Computed values

According to DFT-HSE06, the tetragonal Al$_2$Ag$_4$La (100) surface in I4/mmm, tetragonal (3.5 Å thick) (remark: doubtful) has a N(E) within ~0.2 eV of E$_F$ of 0.485 states/eV per atom.
According to DFT-r2SCAN, monoclinic RhNi$_4$W in C2/m, monoclinic has a Rh atomic magnetic moment μ(Rh) of 0.40 μB.